First-principles data

At the r²SCAN+rVV10 level, BaAcAgS3 in Cmcm shows an electron effective mass along [100] of 0.48 m₀, an electron m* (∥ b) of 0.88 m₀ and an electron effective mass along the c axis of 1.1 m₀. According to r²SCAN+rVV10, orthorhombic Br$_{3}$Fr$_{2}$Li in Cmcm, #63 has a formation energy relative to the convex hull of 10 meV per atom, a density ρ of 5.19 g/cm^3 and a formation enthalpy with spin-orbit coupling of -1.897 eV per atom. At the r²SCAN+rVV10 level, orthorhombic Br$_{3}$CaRb in Pnma, #62 shows a formation energy from the elements of -2.21 eV per atom. According to r2SCAN, cubic OTh in Fm$\bar{3}$m, #225 has a formation energy from the elements of -2.81 eV per atom. At the r²SCAN+U level, monoclinic CaCrLaO$_{6}$Sn in Pc, #7 shows an energy separation between the spin-up and spin-down valence band maxima of 1.26 eV and a fully spin-polarised energy range at the bottom of the conduction band of 0.64 eV. At the r2SCAN level, rhombohedral Co$_{3}$Ti in R$\bar{3}$m, #166 shows an avg. Bader vol. (Ti) of 9.0 Å³ and an avg. Bader vol. (Co) of 12.5 Å³. At the r2SCAN level, Pd9CuBi2 in P4/mmm shows a density of states at the Fermi level with spin-orbit coupling of 0.69 per eV per atom. At the r²SCAN+rVV10 with HSE06 band edges level, C on P's site in Sr2ZnP2 in Ibam shows a zero-phonon line (ZPL) for hole capture at q = -1 of 0.80 eV, an E$_{rel}$ (h⁺ capture at q = -1) of 0.34 eV, a mean phonon energy E$_{ph}$ for capture of a hole by the -1 charge state of 24 meV, a lower bound on the Huang–Rhys factor S for hole capture in charge state -1 of 13.8, a classical barrier height E$_{b}$ for nonradiative h⁺ capture at q = -1 of 0.16 eV and a PL peak position for radiative hole capture by the -1 charge state of 0.46 eV. According to r2SCAN, the hexagonal Li$_{2}$Pd(30$\bar{3}$1) surface in P6/mmm, #191 has a work function of 2.87 eV. According to r2SCAN, orthorhombic Ga$_{2}$InSc$_{8}$ in Immm, #71 has a d ln μ/d ln V of the magnetic moment μ of 0.18 and a bulk modulus under hydrostatic loading of 66.7 GPa. According to rVV10, β-AuSe in C2/m has a min. optical phonon freq. at Γ (imag. as negative) of 52.70 cm^-1. At the r2SCAN level, a v$_\text{Si}^{0}$ center in β-O$_{4}$SiSr$_{2}$ (under silicon-rich conditions) shows a change in total magnetic moment of 0.0 Bohr magnetons. At the Boltzmann equation in the hybrid HSE06 level, Cs2RbGaOS2 in P21/c shows a relative weight of the Wigner coherence term in κ$_{lat}$ at 300 K (BTE with the HSE06 hybrid functional) of 39.32 %, a HSE06 Boltzmann-transport lattice thermal conductivity anisotropy (highest/lowest direction) at 300 K of 1.17, a HSE06 Boltzmann-transport lattice thermal conductivity κ$_{l}$ along the poorest-conducting direction at 300 K of 0.33 W m⁻¹ K⁻¹, an average fractional linewidth Γ/ω at T = 300 K from the HSE06 phonon BTE of 6.55 % and a HSE06 lattice thermal conductivity κ$_{lat}$ at 300 K, averaged over x, y and z of 0.36 W m⁻¹ K⁻¹. At the r²SCAN with HSE06 band edges level, a Si$_\text{i}$ center in monoclinic KP$_{3}$Si$_{2}$ in C2/c, #15 (under the most favorable growth conditions for the defect) shows a defect formation energy at the valence band maximum (q = +2) of 0.77 eV, a defect formation energy at the valence band maximum (q = +1) of 1.89 eV and a defect formation energy at the valence band maximum (q = 0) of 3.17 eV. According to r2SCAN, tetragonal Al$_{4}$Ca$_{2}$Pd$_{3}$Pt in P$\bar{4}$m2, #115 has an ε$_{2}$ at 3 eV excluding the intraband (Drude) term of 4.7 and an ε$_{2}$ at 5 eV excluding the intraband (Drude) term of 5.4. According to r2SCAN, rhombohedral Ag$_{6}$F$_{12}$Mg in R$\bar{3}$, #148 has a net magnetic moment μ of 0.21 μB/atom. At the r²SCAN + SOC level, electrons in the conduction band of trigonal As$_{2}$BaO$_{6}$ in P$\bar{3}$1m, #162 shows a Seebeck coefficient α for a doping density of 1e+18/cm³ at 600 K of -492 uV/K, a Seebeck coefficient α for a doping density of 1e+19/cm³ at 600 K of -296 uV/K and a Seebeck coefficient α for a doping density of 1e+20/cm³ at 600 K of -124 uV/K. At the r2SCAN level, TlCoPaS3 in Cmcm shows a mean Bader charge on thallium atoms of 0.67 e, a mean Bader charge on cobalt atoms of 0.48 e, a mean Bader charge on protactinium atoms of 2.12 e and a mean Bader charge on sulfur atoms of -1.09 e. At the r²SCAN+rVV10 level, rhombohedral Ni$_{2}$Te$_{3}$ in R$\bar{3}$m, #166 shows a bulk resistivity times mean free path along the axis where the product is largest of 29.6 ×10⁻¹⁶ Ω m². According to r2SCAN, tetragonal AuNi$_{4}$Sc$_{5}$ in P4/mmm, #123 has a 11 component of the elastic stiffness tensor in Voigt notation of 173 GPa, a 12 component of the elastic stiffness tensor in Voigt notation of 83.4 GPa, a 13 component of the elastic stiffness tensor in Voigt notation of 93.5 GPa, a 33 component of the elastic stiffness tensor in Voigt notation of 163 GPa, a 44 component of the elastic stiffness tensor in Voigt notation of 46.7 GPa and a 66 component of the elastic stiffness tensor in Voigt notation of 47.2 GPa. According to r2SCAN, monoclinic Ba$_{2}$KO$_{15}$P$_{5}$ in Pc, #7 (remark: signs depend on the cell's orientation) has a linear EO (Pockels) coefficient r$_{11}$ of -0.87 pm/V, a linear EO (Pockels) coefficient r$_{13}$ of -0.62 pm/V, a linear EO (Pockels) coefficient r$_{23}$ of -0.49 pm/V, a linear EO (Pockels) coefficient r$_{53}$ of 0.47 pm/V, a linear EO (Pockels) coefficient r$_{33}$ of 0.47 pm/V and a linear EO (Pockels) coefficient r$_{42}$ of -0.38 pm/V. According to r2SCAN, the tetragonal ordered Hf$_{0.8}$Ti$_{0.2}$N(100) surface in I4/m, #87 (outermost layer HfN, subsurface HfN and TiN) has a work function of 2.73 eV. At the r2SCAN level, monoclinic Bi$_{4}$MnS$_{7}$ in C2/m, #12 shows a bulk modulus B of 38 GPa. According to r²SCAN+U+rVV10, monoclinic Cl$_{4}$CoLiNa in C2, #5 has an effective mass of conduction electrons along a direction inclined 6° to the reciprocal lattice vector a* of 21 m₀ and an effective mass of electrons at an angle of 6° to the crystallographic c axis of 37 m₀. At the r²SCAN with HSE06 band edges level, a F$_\text{O}$ center in tetragonal GaO$_{6}$SbSr$_{2}$ in I4/m, #87 (Wyckoff position 4e (0, 0, 0.25), at the chemical potential limit most favorable to the defect) shows a defect formation energy at the valence band maximum (q = +1) of -1.71 eV and a defect formation energy at the valence band maximum (q = 0) of 1.51 eV. According to HSE06, the trigonal CMo$_{2}$Pt(10$\bar{1}$0) surface in P$\bar{3}$m1, #164 (10.0 Å slab) has a work function of 4.14 eV. According to r²SCAN+U, monoclinic Br$_{6}$In$_{2}$LiNp in P2$_{1}$/c, #14 has a formation energy relative to the convex hull of 36 meV per atom and a density ρ of 4.87 g/cm^3. At the r²SCAN+rVV10 with HSE06 band edges level, a N$_\text{O}$ center in triclinic C$_{6}$H$_{5}$K$_{2}$NaO$_{7}$ in P$\bar{1}$, #2 (2i site at (0.41, 0.09, 0.2), in equilibrium with the host's decomposition products) shows a defect formation energy at the valence band maximum (q = +1) of 0.05 eV, a defect formation energy at the valence band maximum (q = 0) of 2.40 eV and a defect formation energy at the valence band maximum (q = -1) of 6.03 eV. According to r²SCAN+U, tetragonal FeMgO$_{4}$Rh in P4$_{1}$22, #91 (for T = 300 K) has an a-axis lattice thermal conductivity of a single 100 nm grain of 12 W m⁻¹ K⁻¹, a κ$_{L}$ along b in a single 100 nm grain of 12 W m⁻¹ K⁻¹ and a c-axis lattice thermal conductivity of a single 100 nm grain of 13 W m⁻¹ K⁻¹. At the a hydrogen-like model (on r²SCAN+rVV10's band mass) level, a Ge$_\text{Cu}$ center in monoclinic Cu$_{2}$GeSTe$_{3}$Zn in Cm, #8 (remark: a hydrogen-like estimate) shows a depth of the defect donor level from the conduction band edge (HSE06 hybrid functional) of 0.02 eV and a HSE06 trap depth of the deepest defect level, relative to the nearest band edge of 0.02 eV. At the HSE06 level, SrCaAuSb in F-43m shows a calculated direct band gap of 0.72 eV, a calculated SOC-corrected band gap of 0.49 eV and a calculated E$_{g}$^dir (with SOC) of 0.49 eV. At the HSE06 level, tetragonal AgF$_{4}$Ra in I4/mcm, #140 shows a magnitude of the largest Ag magnetic moment within atomic spheres of 0.61 Bohr magnetons.